Simulation summary

1. AlLa2Ni3Sn4 in P-4m2, #115: r2SCAN real part of the dielectric function at 633 nm 2.4, imaginary dielectric function ε2(633 nm) 16
2. TaV2W2 in R-3m, #166: r2SCAN real part of the dielectric function at 633 nm -1.2, imaginary dielectric function ε2(633 nm) 26
3. MoSnV4 in P4/mmm, #123: r2SCAN real part of the dielectric function at 633 nm 2.8, imaginary dielectric function ε2(633 nm) 33
4. CV2 in Pnma, #62: r2SCAN real part of the dielectric function at 633 nm 4.7, imaginary dielectric function ε2(633 nm) 28